formula & space group & theory & enthalpy of formation [eV atom⁻¹] \\
\hline
CsH$_{4}$LiMg & P$\bar{6}$ & DFT (r2SCAN) & -0.34 \\
RhTiZn$_{4}$ & F$\bar{4}$3m & DFT (r2SCAN) & -0.33 \\